DFT results

1. monoclinic NiP2 [C2/c]: r²SCAN average QTAIM charge of Ni 0.19 e, average QTAIM charge of P -0.09 e
2. Tl2Zr(PO4)2 [P-3, #147]: r²SCAN average QTAIM charge of Tl 0.84 e, average QTAIM charge of Zr 2.82 e, average QTAIM charge of P 3.88 e, average QTAIM charge of O -1.53 e